- CsSnI3 [Cmcm]: DFT-PBEsol cell volume 860.9 Å³, number of atoms in the cell 20, volume per atom 43.04 Å³